At the harmonic phonons (r2SCAN, with PBEsol+U's Born charges) level, TlFeF6 (R-3) shows an average force constant of the Tl atoms from the r2SCAN meta-GGA of 277 N/m, a 1D u_rms(Tl) at 298 K (r2SCAN) of 0.1085 Å and a frequency of the softest of the zone-centre optic and cell-doubling modes calculated with r2SCAN of 38 cm⁻¹.